{"formula": "FeCo₃Si₈", "sg": "Pm-3m, no. 221", "case": "spin-orbit: if heavy", "xc": "isotropic Eliashberg theory in r2SCAN", "superconducting transition temperature from isotropic Eliashberg theory [K]": 5.5}